r2SCAN gives Zn3MnS4 (P3m1) a mean on site force constant (Zn) of 108 N/m, a mean on site force constant (Mn) of 121 N/m and a mean on site force constant (S) of 148 N/m.
r2SCAN predicts that CoPd$_{2}$Te$_{2}$ (cobalt palladium telluride) (Ibam) has a mean on site force constant (Co) of 173 N/m, a mean on site force constant (Pd) of 74 N/m and a mean on site force constant (Te) of 150 N/m.
r2SCAN predicts that Ca3GeO (Pnma) has a mean on site force constant (Ca) of 95 N/m, a mean on site force constant (Ge) of 66 N/m and a mean on site force constant (O) of 118 N/m.
r2SCAN predicts that B2 CoFe (Pm$\bar{3}$m) has a mean on site force constant (Fe) of 193 N/m and a mean on site force constant (Co) of 196 N/m.